{"formula": "Ca4SeS3", "sg": "P2/c", "xc": "r²SCAN", "Ca-projected ⟨ω_ph⟩ [cm^-1]": 183, "Se-projected ⟨ω_ph⟩ [cm^-1]": 137, "S-projected ⟨ω_ph⟩ [cm^-1]": 211}